DFT results

1. KMg4Bi3 (R-3m): MS2 unit cell volume (hexagonal axes, Z = 3) 771.7 Å³, volume per atom 32.15 Å³
2. rock-salt CZr: r²SCAN+rVV10 unit-cell volume 104.2 Å³, number of atoms in the cell 8
3. trigonal Cl3CuLi2 (P-3m1, trigonal): PET-OMAD-S+D3(BJ) (machine-learned potential) volume of the conventional unit cell 91.70 Å³, number of formula units Z 1
4. rhombohedral AuO2Sc (R-3m, rhombohedral): hybrid DFT (HSE06) unit cell volume (hexagonal axes) 165.8 Å³, number of atoms in the cell 12
5. hexagonal IrLaSi (P6_3/mmc, hexagonal): DFT (PBE) volume of the conventional unit cell (Z = 2) 131.7 Å³
6. TlAlF4 (P4/mmm): DFT (r2SCAN) volume of the conventional unit cell (Z = 1) 83.94 Å³
7. monoclinic Cd5SSe5Zn (Cm, monoclinic): PET-OMat-S (machine-learned potential) unit cell volume (24 atoms) 675.7 Å³
8. orthorhombic HgMg2Te3 (Imm2, orthorhombic): PET-OMat-S (machine-learned potential) conventional cell volume 423.3 Å³, number of formula units Z 2
9. monoclinic HfRu3Si4 (Pm, monoclinic): DFT (PBEsol) unit cell volume 119.3 Å³, number of atoms in the cell 8
10. orthorhombic Si5Sn (Imm2, orthorhombic): PET-OMAD-S (machine-learned potential) unit cell volume (Z = 2) 264.3 Å³
11. Hg2ZnCdTe4 (I-42m): Stillinger-Weber (force field) conventional cell volume 517.8 Å³, number of atoms in the cell 16
12. cubic AcAs (Fm-3m, cubic): DFT (r2SCAN) unit cell volume 267.5 Å³, number of atoms in the cell 8, volume per atom 33.44 Å³
13. 1T-MoS2 (P-3m1): r²SCAN+rVV10 unit-cell volume 53.67 Å³, number of formula units Z 1, volume per atom 17.89 Å³
14. Cr3Si-type PtTi3: DFT (PBEsol) volume of the unit cell 123.6 Å³, number of formula units Z 2
15. hexagonal close-packed Ba: vdW-DF-cx cell volume V 99.95 Å³, number of atoms in the cell 2
16. trigonal ORb6Se2 (P-3, trigonal): HSE06+D3 conventional cell volume 276.8 Å³, number of formula units Z 1